Calculated properties

## LiDyP4O12 (lithium dysprosium tetraphosphate) (space group C2/c), for T = 300 K
r2SCAN results
lattice thermal conductivity (a): 3.2 W/(m K)
lattice thermal conductivity (b): 2.7 W/(m K)
lattice thermal conductivity (c): 2.8 W/(m K)

## L12 TmIn3
B3LYP results
formation energy: -0.36 eV per atom

## zinc-blende CdS (space group F-43m)
PBEsol results
mean lattice thermal conductivity at 300 K: 16.19 W/(m K)
mean lattice thermal conductivity at 300 K with a single isotope of each element: 17.14 W/(m K)
lab value: CdS (P63mc): thermal conductivity 0.2 W/(cm K) (300 K)

## MgSc2ZrO6 (space group R3)
r2SCAN results
volume: 11.6 Å³ per atom

## PbSnSb2Te2 (space group P3m1)
r²SCAN+rVV10 results
bulk modulus: 35 GPa

## CaCd2C3N6 (space group C2/m)
PET-OMAD-S (machine-learned potential) results
bulk modulus: 85 GPa

## Pr2Mn3Cu9As7 (space group P-6)
r2SCAN results
states at the Fermi level per eV per atom of its element (Pr 5d): 0.17
states at the Fermi level per eV per atom of its element (Mn 3d): 0.11
states at the Fermi level per eV per atom of its element (Cu 3d): 0.032
states at the Fermi level per eV per atom of its element (As 4s): 0.005
states at the Fermi level per eV per atom of its element (As 4p): 0.083

## W6Mo5Fe (space group P-1)
r2SCAN results
resistivity times mean free path along worst axis: 20.9 ×10⁻¹⁶ Ω m²

## RbC4O2N2H3S (rubidium thiobarbiturate) (space group C2/m), for T = 300 K
r2SCAN results
lattice thermal conductivity: 0.98 W/(m K)
isotopically pure lattice thermal conductivity: 1.0 W/(m K)
lattice thermal conductivity in 100 nm grains: 0.94 W/(m K)
lattice thermal diffusivity: 0.64 mm²/s
isochoric heat capacity: 1.52 MJ/(m³ K)

## Li2TaO3 (space group Fddd)
r²SCAN shifted to the HSE06 gap results
calculated onset above band gap: 0.30 eV
onset of direct absorption at 10 per μm: 2.12 eV
direct absorption at 589 nm: 7.1 per μm
efficiency of an ideal solar cell 0.5 μm thick by direct absorption: 20.5 %

## Y3Ni (space group Cmcm)
PBEsol results
volume: 25.2 Å³ per atom

## ScTi4N5 (space group R-3m)
r2SCAN results
magnetic moment: 0.00 μB per atom